- La11Au12GeBi16 (P1, #1): HSEsol unit cell volume (Z = 1) 1073 Å³, volume per atom 26.82 Å³
- Sn4AsSeS2 (P2/m, #10): r²SCAN+rVV10 cell volume 195.3 Å³, number of formula units Z 1